Simulation summary

We ran r2SCAN meta-GGA on Ge1 Pb2 Sn1 [R-3m] and found that its conventional cell volume (hexagonal axes) is 847.8 Å³ and its number of formula units Z is 6.
We ran MACE-MPA-0 (machine-learned potential) on ordered VNi<sub>2</sub>Al<sub>1.5</sub>Ga<sub>1.5</sub> [I4/mmm] and found that its conventional cell volume (24 atoms) is 307.8 Å³ and its volume per atom is 12.83 Å³.
We ran r2SCAN+rVV10 on H3 K1 Sn1 [R3m] and found that its cell volume V (hexagonal axes) is 315.2 Å³, its number of atoms in the cell is 15 and its volume per atom is 21.01 Å³.
When Ag3 Mg2 [I4/mmm] is calculated with r2SCAN meta-GGA, the unit cell volume is 178.1 Å³ and the number of atoms in the cell is 10.